DFT (r2SCAN) run on orthorhombic intermetallic MnFeGa (space group Pnma, #62) finished: cell volume = 158.4 Å³, number of formula units Z = 4, volume per atom = 13.20 Å³
r²SCAN+rVV10 run on alpha-GeSe finished: unit cell volume = 189.4 Å³, number of formula units Z = 4